First-principles data

compound & symmetry & functional & unit cell volume (8 atoms) [Å³] \\
\hline
NbNBr$_2$ & P4bm & r2SCAN+rVV10 & 204.0 \\
TiHf2NbSi4 & Pmmm & PET-OMat-S (machine-learned potential) & 132.5 \\